DFT results

When Rb2TcBr5Cl (I4mm) is calculated with r2SCAN+rVV10 shifted to the HSE06 gap, the refractive index at long wavelengths is 2.03, the electronic permittivity is 4.12, the refractive index at 589 nm is 2.17, the birefringence at long wavelengths is 0.054, the birefringence at 589 nm is 0.081 and the onset of direct absorption at 1 per μm is 2.93 eV.
We ran DFT (PBEsol) on CdBeSe2 (I-42d) and found that its static permittivity is 10.0.
We ran r2SCAN meta-GGA on Sr2Rh3ZnSb4 (P-4m2) and found that its energy of formation is -0.71 eV/atom.
When Y2TiNiCu2Al3 (Amm2) is calculated with SevenNet-l3i5 (machine-learned potential), the shear modulus (Hill average) is 32.70 GPa, the Young's modulus (Hill average) is 87.75 GPa, the Poisson's ratio (Hill average) is 0.342, the longitudinal speed of sound in a polycrystal is 5.105 km/s, the transverse speed of sound in a polycrystal is 2.504 km/s and the elastic Debye temperature is 323.0 K.
When Ce_{Y} in yttrium thiophosphate (I41/acd) (8b site (0, 0.25, 0.12), under growth conditions most favorable to the defect) is calculated with r2SCAN with HSE06 band edges, the formation energy with Fermi level at valence band top (charge +1) is -0.72 eV, the formation energy with Fermi level at valence band top (charge 0) is 0.21 eV and the formation energy with Fermi level at valence band top (charge -1) is 3.87 eV.
We ran r2SCAN+U on Tl3Cu2NiF9 (P-3m1) and found that its nearest neighbours (Cu–F) is 2.03 Å, its nearest neighbours (Ni–F) is 2.04 Å and its nearest neighbours (Tl–F) is 2.88 Å.
We ran r2SCAN meta-GGA on Hf6Zr30C36N (Pm) (NM calculation) and found that its energy of formation is -0.98 eV/atom.
We ran DD-RSH-CAM on AgNCO (R3m) and found that its calculated smallest direct gap is 5.472 eV.